DFT (r2SCAN) run on trigonal ordered Na0.5Li0.5NbSe2 in P-3m1, at a temperature of 300 K finished: cutoff frequency for 50% of the phonon heat transport = 90 cm-1, cutoff frequency for 90% of the phonon heat transport = 131 cm-1